First-principles data

Within HSE, MgCu2SiSe4 (space group I-42m) is found to have a ΔEf of -0.7 eV/atom. nickel zinc germanide (NiZnGe) (space group P4/nmm, #129) was studied in r²SCAN, where its abs(CQ) for Zn equals 11.5 MHz, its highest zero-field quadrupole resonance frequency of the Zn nuclei equals 3.46 MHz, its Vzz(Ge) equals -6.93 ×10²¹ V/m², its asymmetry parameter of the electric field gradient at Ge equals 0.00, its abs(CQ) for Ge equals 32.8 MHz and its highest zero-field quadrupole resonance frequency of the Ge nuclei equals 5.47 MHz.